- monoclinic C7H4AgBrO3 [P2_1/c]: r2SCAN+rVV10 hole effective mass along the b axis 3.6 m_e, hole effective mass at 2° from the a axis 5.5 m_e